DFT results

Q: What does r2SCAN with HSE06 band edges give for a nitrogen atom occupying a sulfur lattice site in AgAlP2S6 (Fdd2, No. 43) (Wyckoff position 16b at (0.02, 0.24, 0.5), most favourable chemical potential limit for the defect)?
A: The defect formation energy of the +1 charge state for EF at the valence band edge is 1.93 eV, the defect formation energy of the 0 charge state for EF at the valence band edge is 2.26 eV and the defect formation energy of the -1 charge state for EF at the valence band edge is 3.03 eV.

Q: What does r2SCAN+rVV10 give for SrLa2Se4 (I-42d, No. 122) (for T = 300 K)?
A: The 50% quantile of the κL-weighted phonon frequency distribution is 49 cm⁻¹ and the 90% quantile of the κL-weighted phonon frequency distribution is 132 cm⁻¹.

Task: estimate the DFT (PBEsol) result for Zr4Ti3Mn5V4 (I4mm, No. 107).
Answer: average DOS within approximately ±0.4 eV of the Fermi level 1.271 states/eV per atom and spin polarization near the Fermi level -0.10 %

Task: estimate the HSE06+SOC result for holes in the valence band of SrCaMgP2 (Cmc2_1, No. 36).
Answer: thermoelectric power at 600 K and a carrier density of 1e+18 cm⁻³ 547 μV K⁻¹, thermoelectric power at 600 K and a carrier density of 1e+19 cm⁻³ 351 μV K⁻¹, thermoelectric power at 600 K and a carrier density of 1e+20 cm⁻³ 175 μV K⁻¹ and thermoelectric power at 600 K and a carrier density of 1e+21 cm⁻³ 80 μV K⁻¹

Q: What does DFT (PBEsol) give for the (11-1) face of Ti8Si (C2/m, No. 12)?
A: The E_surf is 2.11 J/m².

Task: estimate the r2SCAN meta-GGA result for BaCu2(TeO3)2Cl2 (P2_1, No. 4).
Answer: stiffness coefficient c11 93.2 GPa, stiffness coefficient c12 23.5 GPa, stiffness coefficient c13 26.0 GPa, stiffness coefficient c22 53.1 GPa, stiffness coefficient c23 41.5 GPa and stiffness coefficient c33 85.0 GPa

Q: What does r2SCAN+U give for CrWMoO6 (P-31c, No. 163)?
A: The shear modulus G is 101 GPa, the E-modulus is 258 GPa, the Poisson ratio (ν) is 0.28, the density is 7.11 g cm⁻³, the bulk modulus is 191 GPa and the universal anisotropy index (5G_V/GR + KV/KR − 6) is 0.53.

Task: estimate the HSE06+SOC result for holes in Ag5(PO4)Te (P4/nmm).
Answer: thermoelectric power at 900 K and a carrier density of 1e+18 cm⁻³ 709 μV K⁻¹, thermoelectric power at 900 K and a carrier density of 1e+19 cm⁻³ 512 μV K⁻¹, thermoelectric power at 900 K and a carrier density of 1e+20 cm⁻³ 316 μV K⁻¹ and thermoelectric power at 900 K and a carrier density of 1e+21 cm⁻³ 134 μV K⁻¹